Calculated properties

Crystal & Space group & Method & First phononic band gap edge ratio from a machine-learned interatomic potential (upper/lower, 1 when there is no gap) & Vibrational zero-point energy calculated with a machine learning force field [meV atom⁻¹] & S$_{vib}$ (298 K, MLIP) [J/(mol K)] \\
\hline
Y$_{2}$ZnRuO$_{6}$ & No. 11 & PET-OMat, harmonic, on a structure that the potential relaxed and DFT didn't & 1 & 59.5 & 203 \\
Y$_{3}$HgSe$_{2}$ & No. 71 & a learned potential, harmonic, on a structure that the potential relaxed and DFT didn't & 1 & 25.0 & 229.8 \\
SrMgIn2O5 & Cmcm & PET-MAD, harmonic, on a structure that the potential relaxed and DFT didn't & 1 & 57.1 & 192.6 \\
VMoF$_{8}$ & No. 14 & PET-OMat, harmonic, on a structure that the potential relaxed and DFT didn't & 1 & 52.5 & 276 \\